Computed values

r2SCAN predicts that LaAuS₂ (lanthanum gold sulfide) in Pc (remark: doubtful: two programs disagree under PBEsol) has a unit-cell edge length b of 9.169 Å.